DFT results

Compound, Space group, Method, Result
NiAs-type platinum monobismuthide, -, PET-OMat-S (machine-learned potential), unit-cell volume (Z = 2) 94.42 Å³
Ag3CuIn3, P6_3/mmc, PET-OMAD-S (machine-learned potential), unit-cell volume (14 atoms) 267.3 Å³
zinc-blende mercuric sulfide, -, GGA-PBEsol, unit-cell volume 204.2 Å³; number of atoms in the cell 8
DyS3Sc, R32, r²SCAN, "unit-cell volume (hexagonal axes, 30 atoms) 696.3 Å³"